formula, space group, system, method, remark, equilibrium charge state over the whole gap [e]
Cu2O, Pn-3m, N on O's site next to interstitial H, HSE, shallow levels aren't counted, 0
4H-SiC, P63mc, As on Si's site next to B on Si's site, HSE, shallow levels aren't counted, 0
diamond-cubic germanium, Fd-3m, Li_i-B_Ge associate, HSE, shallow levels aren't counted, 0